Calculated properties

Compound  Space group  Functional  Result
ReIr3  P63/mmc  r2SCAN  cell volume 114.5 Å³; number of formula units Z 2; volume per atom 14.31 Å³
Ag6SbAsS6  R3  r2SCAN  cell volume (hexagonal axes, Z = 3) 936.6 Å³
rhombohedral ScCuO₂  -  HSE06  cell volume (hexagonal axes) 153.4 Å³; number of atoms in the cell 12
Co5AgAl6  Cmmm  PBEsol  cell volume (Z = 2) 288.6 Å³
W8CoPdSi2  P422  SevenNet-0 (machine-learned potential)  cell volume (Z = 1) 178.3 Å³; volume per atom 14.86 Å³
PdGe₂  Pnnm  r2SCAN  cell volume (6 atoms) 105.5 Å³
TaNbNi₃  P4mm  PBEsol  cell volume 133.0 Å³; number of atoms in the cell 10
antifluorite diberyllium boride  -  PBEsol  cell volume 94.44 Å³; number of formula units Z 4
LiCuO₂  R3̄m  r2SCAN+rVV10  cell volume (hexagonal axes, 12 atoms) 101.5 Å³
CuSnF₆  R3̄  SevenNet-l3i5 (machine-learned potential)  cell volume (hexagonal axes, Z = 3) 338.9 Å³
SnGeSi2N4  I-4  vdW-DF  cell volume 216.9 Å³; number of formula units Z 2
SnGeN2  R-3m  PET-OMat-S (machine-learned potential)  cell volume (hexagonal axes) 151.5 Å³; number of formula units Z 3